First-principles data

Within DFT-r2SCAN, CaY₅Zn₆ [Cmmm] is found to have an elastic stiffness C44 of 47.4 GPa, an elastic stiffness C55 of 47.1 GPa and an elastic stiffness C66 of 23.9 GPa.
Al2Te5 [I4/m] was studied in r2SCAN+rVV10, where its elastic stiffness C11 equals 48.4 GPa, its elastic stiffness C12 equals 0.9 GPa, its elastic stiffness C13 equals 11.9 GPa, its elastic stiffness C33 equals 71.9 GPa, its elastic stiffness C44 equals 19.8 GPa and its elastic stiffness C66 equals 18.2 GPa.
Within DFT-r2SCAN, Co₃AlSi₅ [C2/c] is found to have an elastic stiffness C44 of 77.7 GPa, an elastic stiffness C55 of 51.1 GPa, an elastic stiffness C66 of 78.4 GPa, an elastic stiffness C15 of 20.0 GPa, an elastic stiffness C25 of -0.9 GPa and an elastic stiffness C35 of -13.3 GPa.
Sr2CaSb2 [P-3m1] was studied in r2SCAN+rVV10, where its elastic stiffness C11 equals 55.9 GPa, its elastic stiffness C12 equals 32.1 GPa, its elastic stiffness C13 equals 22.7 GPa, its elastic stiffness C33 equals 47.1 GPa, its elastic stiffness C44 equals 22.3 GPa and its elastic stiffness C14 equals -7.7 GPa.
La₂Cu₂Al [Immm] was studied in DFT-r2SCAN, where its elastic stiffness C44 equals 15.7 GPa, its elastic stiffness C55 equals 16.8 GPa and its elastic stiffness C66 equals 31.0 GPa.
Fe₃Ir₅ [Cmmm] was studied in DFT-r2SCAN, where its elastic stiffness C44 equals 183 GPa, its elastic stiffness C55 equals 186 GPa and its elastic stiffness C66 equals 182 GPa.
Ag2ZrSe3 [P1] was studied in DFT-r2SCAN, where its elastic stiffness C44 equals 23.0 GPa, its elastic stiffness C55 equals 15.9 GPa, its elastic stiffness C66 equals 12.1 GPa, its elastic stiffness C14 equals -0.1 GPa, its elastic stiffness C15 equals 0.7 GPa and its elastic stiffness C16 equals -1.2 GPa.
Within DFT-r2SCAN, ordered FeAs₁.₅P₀.₅ [Pm] is found to have an elastic stiffness C11 of 358 GPa, an elastic stiffness C12 of 104 GPa, an elastic stiffness C13 of 72.3 GPa, an elastic stiffness C22 of 275 GPa, an elastic stiffness C23 of 32.7 GPa and an elastic stiffness C33 of 389 GPa.
Within DFT-r2SCAN, Ca₂Au₂In [P4/mbm] is found to have an elastic stiffness C11 of 75.0 GPa, an elastic stiffness C12 of 52.1 GPa, an elastic stiffness C13 of 47.5 GPa, an elastic stiffness C33 of 66.6 GPa, an elastic stiffness C44 of 29.5 GPa and an elastic stiffness C66 of 25.1 GPa.
V₇O₁₃ [P1] was studied in r2SCAN+U, where its elastic stiffness C11 equals 313 GPa, its elastic stiffness C12 equals 142 GPa, its elastic stiffness C13 equals 132 GPa, its elastic stiffness C22 equals 365 GPa, its elastic stiffness C23 equals 115 GPa and its elastic stiffness C33 equals 322 GPa.
Within DFT-r2SCAN, parkerite-type Ni₃Bi₂S₂ is found to have an elastic stiffness C46 of 6.1 GPa.
CsCN7 [P212121] was studied in DFT-r2SCAN, where its elastic stiffness C11 equals 17.6 GPa, its elastic stiffness C12 equals 9.8 GPa, its elastic stiffness C13 equals 8.1 GPa, its elastic stiffness C22 equals 34.9 GPa, its elastic stiffness C23 equals 6.7 GPa and its elastic stiffness C33 equals 12.7 GPa.
Ga₂Te₂Se [Cc] was studied in r2SCAN+rVV10 and r2SCAN, where its elastic stiffness C46 equals -1.3 GPa.
C₄H₆N₆O₃ [C2/c] was studied in r2SCAN+rVV10, where its elastic stiffness C44 equals 10.5 GPa, its elastic stiffness C55 equals 6.7 GPa, its elastic stiffness C66 equals 20.0 GPa, its elastic stiffness C15 equals 0.5 GPa, its elastic stiffness C25 equals 4.2 GPa and its elastic stiffness C35 equals -2.8 GPa.
Within DFT-r2SCAN, YAg₃ [Pm3̄n] (remark: elastically unstable) is found to have an elastic stiffness C11 of 179 GPa, an elastic stiffness C12 of 45.3 GPa and an elastic stiffness C44 of -14.2 GPa.
Within r2SCAN+U, Mn₃Cr₂Ti(PO₄)₆ [P1] is found to have an elastic stiffness C44 of 48.4 GPa, an elastic stiffness C55 of 49.4 GPa, an elastic stiffness C66 of 57.8 GPa, an elastic stiffness C14 of -10.2 GPa, an elastic stiffness C15 of -4.9 GPa and an elastic stiffness C16 of -11.5 GPa.
Er2WO6 [P2/c] was studied in DFT-r2SCAN, where its elastic stiffness C46 equals -4.3 GPa.
Within DFT-r2SCAN, Sr₃Ag₃Al [C2/m] is found to have an elastic stiffness C44 of 13.3 GPa, an elastic stiffness C55 of 17.2 GPa, an elastic stiffness C66 of 16.2 GPa, an elastic stiffness C15 of -3.5 GPa, an elastic stiffness C25 of 2.9 GPa and an elastic stiffness C35 of -1.2 GPa.
CeCoGa [C2/m] was studied in DFT-r2SCAN, where its elastic stiffness C46 equals -2.0 GPa.
Sr3P2 [Ia-3] was studied in r2SCAN+rVV10, where its elastic stiffness C11 equals 51.6 GPa, its elastic stiffness C12 equals 27.7 GPa and its elastic stiffness C44 equals 16.6 GPa.
Na(CH₄ON₂)Cl·H₂O [C2] was studied in r2SCAN+rVV10 and r2SCAN, where its elastic stiffness C11 equals 45.9 GPa, its elastic stiffness C12 equals 14.7 GPa, its elastic stiffness C13 equals 12.6 GPa, its elastic stiffness C22 equals 27.6 GPa, its elastic stiffness C23 equals 14.7 GPa and its elastic stiffness C33 equals 31.1 GPa.
KTlBr₂ [P4/mmm] was studied in r2SCAN+rVV10, where its elastic stiffness C11 equals 30.4 GPa, its elastic stiffness C12 equals 23.6 GPa, its elastic stiffness C13 equals 5.4 GPa, its elastic stiffness C33 equals 49.3 GPa, its elastic stiffness C44 equals 3.2 GPa and its elastic stiffness C66 equals 21.5 GPa.
Within DFT-r2SCAN, Mg₂AgZn₆ [C2/m] is found to have an elastic stiffness C11 of 114 GPa, an elastic stiffness C12 of 42.3 GPa, an elastic stiffness C13 of 67.7 GPa, an elastic stiffness C22 of 158 GPa, an elastic stiffness C23 of 53.9 GPa and an elastic stiffness C33 of 97.2 GPa.
PrNiGa [Pnma] was studied in DFT-r2SCAN, where its elastic stiffness C44 equals 33.0 GPa, its elastic stiffness C55 equals 29.1 GPa and its elastic stiffness C66 equals 23.9 GPa.